DFT results

* RhSe2Cl7 [P21/c], Sr on Rh's site: r2SCAN+rVV10, against HSE06's band edges donor transition level below the conduction band minimum 2.14 eV, acceptor energy level E_A measured from the top of the valence band 1.96 eV, deepest defect level measured from the nearest band edge 1.29 eV
* tetragonal CdBe3Te4 (cadmium beryllium telluride) [I-42m], H_i defect: r2SCAN, against HSE06's band edges donor transition level below the conduction band minimum 2.02 eV, acceptor energy level E_A measured from the top of the valence band 0.74 eV, deepest defect level measured from the nearest band edge 0.74 eV, formation energy of H_i⁺ at the VBM 1.36 eV
* β-stannous sulfide [Cmcm], F_i defect: r2SCAN+rVV10, against HSE06's band edges donor transition level below the conduction band minimum 0.34 eV, acceptor energy level E_A measured from the top of the valence band 0.23 eV, deepest defect level measured from the nearest band edge 0.23 eV
* orthorhombic MgCd2S3 (magnesium cadmium sulfide) [Cmc21], V_S defect: r2SCAN, against HSE06's band edges donor transition level below the conduction band minimum 1.42 eV, deepest defect level measured from the nearest band edge 1.42 eV
* hexagonal Cd3ZnTe4 (cadmium zinc telluride) [P63mc], H_i defect: r2SCAN+rVV10, against HSE06's band edges donor transition level below the conduction band minimum 0.78 eV, acceptor energy level E_A measured from the top of the valence band 0.95 eV, deepest defect level measured from the nearest band edge 0.78 eV, formation energy of H_i⁺ at the VBM 1.19 eV
* wurtzite GaN [P63mc], interstitial Cu: a hydrogen-like model (on r2SCAN's band mass) (remark: a hydrogen-like estimate) donor transition level below the conduction band minimum 0.03 eV